First-principles data

SCAN predicts that KFe2As2 [I4/mmm, No. 139] (remark: doubtful: it relaxed to a cell whose proportions differ from the given one's by over 8%) has a cell volume V of 192.5 Å³ and a number of formula units Z of 2.

r²SCAN, at 300 K with vibrations predicts that cubanite (CuFe2S3) has a conventional cell volume of 445.2 Å³ and a number of formula units Z of 4.

PET-OMat-S (machine-learned potential) predicts that Zr4NiIrGe2Si2 [Cm, No. 8] has a unit cell volume (20 atoms) of 340.9 Å³.

vdW-DF3-opt2 predicts that AgNb3S6 [P-62m, No. 189] has a unit cell volume of 202.0 Å³ and a number of atoms in the cell of 10.

PET-OMat-S (machine-learned potential) gives rhombohedral Sb [R-3m, No. 166] a unit-cell volume (hexagonal axes) of 192.2 Å³ and a number of atoms in the cell of 6.

r²SCAN gives NbWVC3 [Cm, No. 8] a unit cell volume (Z = 2) of 125.6 Å³ and a volume per atom of 10.47 Å³.

PBE+D3(BJ) gives V2SSe2 [P-3m1, No. 164] a volume of the conventional unit cell of 113.4 Å³, a number of atoms in the cell of 5 and a volume per atom of 22.67 Å³.

vdW-DF3-opt2 predicts that Mg2TiSn [P4/mmm, No. 123] has a unit cell volume of 78.39 Å³, a number of formula units Z of 1 and a volume per atom of 19.60 Å³.

rVV10 gives GeGa3SbSe7 [P3m1, No. 156] a volume of the unit cell (12 atoms) of 289.2 Å³.

r²SCAN+rVV10 gives HgGa2Si6Se2 [R-3m, No. 166] a cell volume V (hexagonal axes, Z = 3) of 762.0 Å³.

r²SCAN+D3 predicts that Hg2As3Br [C2/c, No. 15] has a cell volume V (Z = 4) of 611.0 Å³.

SevenNet-l3i5 (machine-learned potential) predicts that Cs4NaLiB2P4 [Cm, No. 8] has a cell volume of 771.3 Å³, a number of formula units Z of 2 and a volume per atom of 32.14 Å³.

r²SCAN predicts that Li3AuN4 [P-3m1, No. 164] has a conventional cell volume (8 atoms) of 86.88 Å³.

GGA-PBEsol gives Y2Sc2InN5 [C2/m, No. 12] a cell volume V of 254.3 Å³ and a number of atoms in the cell of 20.

PET-OMat-S (machine-learned potential) gives SiC [P-6m2, No. 187] a cell volume V of 44.49 Å³ and a number of atoms in the cell of 4.

GGA-PBE gives fcc Pt a unit cell volume (4 atoms) of 62.39 Å³.

rVV10 predicts that Hf2SnSe4Te2 [P3m1, No. 156] has a unit-cell volume of 255.3 Å³ and a number of formula units Z of 1.

r²SCAN+U gives KNiPO4 [Pna21, No. 33] a unit cell volume of 392.8 Å³ and a number of formula units Z of 4.

r²SCAN+rVV10 predicts that ScSb3Te6 [P21/c, No. 14] has a unit cell volume (Z = 4) of 1298 Å³.

PBEsol0 gives Pb3Sn2CdS6 [C2/m, No. 12] a volume of the unit cell (Z = 2) of 577.9 Å³ and a volume per atom of 24.08 Å³.

r²SCAN predicts that V3CoNi2 [P4/mmm, No. 123] has a conventional cell volume (6 atoms) of 69.60 Å³.

r²SCAN predicts that Li2BeGeO4 [I-4] has a unit cell volume (Z = 2) of 149.0 Å³.

r²SCAN+D3(BJ) gives HfZrS2Se2 [Cm, No. 8] a volume of the conventional unit cell of 576.4 Å³ and a number of atoms in the cell of 24.

vdW-DF2 gives InAl2P2Sb [P3m1, No. 156] a cell volume V (Z = 1) of 161.7 Å³.